Calculated properties

LiCaCrN₃ [Cc, no. 9] by r²SCAN → density ρ 3.07 g cm⁻³, energy relative to the most stable decomposition products 92 meV per atom, E_coh 4.41 eV/atom
ordered LaAs₀.₂₅P₀.₇₅ [Pm3̄m, no. 221], temperature: 300 by scattering in proportion to the density of states in r2SCAN with spin-orbit coupling → thermoelectric power of the undoped compound at 300 K, with relaxation time inversely proportional to the density of states -98 μV/K
MnVBr6 [R-3] by r2SCAN+U+rVV10 → density ρ 4.69 g cm⁻³, energy relative to the most stable decomposition products 103 meV per atom, DOS at the Fermi level 0.04 per eV per atom
ZnSiN₂ [P3m1, no. 156], -1% biaxial strain in the (0001) plane by PBEsol+U → volume 10 A^3/atom
MnCoAs [Pnma] by GGA-PBE → magnetization M 1.0 Bohr magnetons per atom
ordered In₀.₅Ga₀.₅As [I4̄2d, no. 122] by r2SCAN+rVV10 → volume 25 A^3/atom
alpha-GeTe, +1.5% biaxial strain in the (0001) plane, other dimensions held by PBE0@PBE → calculated electronic band gap 1.4 eV; vs observed: unstrained GeTe (R3m): optical gap = 0.8 eV (crystalline, approximate absorption edge, probably Burstein-shifted above the true gap)
Pt₂BiSb(101̄0) [P6̄m2, no. 187] by RPBE → E_ads of CH₃ (RPBE) 0.77 eV
VSe₂ [P3̄m1, no. 164], isolated sheet, 2 layers by PBE+D3(BJ) (remark: not the ground state) → average nearest-neighbor distance ⟨dNN⟩ 2.469 Å, thickness excluding van der Waals radii 9.170 Å, average layer-to-layer distance 5.999 Å
RuPo₂ [C2/m, no. 12] by r2SCAN+rVV10 → magnetization M 0.0 Bohr magnetons per atom
Cd3SnS4 [P4/mmm] by GGA-PBEsol → volume 21 A^3/atom
BaPbHf₂O₆ [Imm2, no. 44] by a calculation of effective masses (r2SCAN on HSE06's structure, without spin-orbit coupling) → effective hole mass mh* along the direction of smallest mass 0.97 m0, hole effective mass in the heaviest direction 2.86 m0, separation ΔE between the top valence band and the next lower band at the hole band edge 0.66 eV, minimum vertical separation between the two lowest conduction bands near the CBM (r2SCAN) 1.18 eV, minimum energy spacing between the highest and second-highest valence bands near the band edge 0.10 eV
Mn₄Si₃S [R3, no. 146] by GGA-PBE → bulk modulus B0 186 GPa
ordered Sc₀.₅Al₀.₅N [R3m, no. 160], +1.6% uniaxial strain along [1-100], other dimensions held by LDA → calculated electronic band gap 2.9 eV
ScYGaN₃ [P3m1, no. 156] by PET-OMat-S+D3(BJ) (machine-learned potential) → wavenumber of the lowest-lying optical phonon at the Brillouin zone centre (negative if imaginary) 90.15 cm^-1
TaS₂, isolated sheet, -0.8% biaxial strain in its plane by GGA-PBE → WF 5.9 eV